Computed values

We ran PBE on YSc6AlN8 [C2/m] and found that its volume of the unit cell is 372.0 Å³ and its number of atoms in the cell is 32.

We ran r2SCAN on AuInTe2 [No. 115] and found that its volume of the unit cell (Z = 1) is 133.4 Å³ and its volume per atom is 33.34 Å³.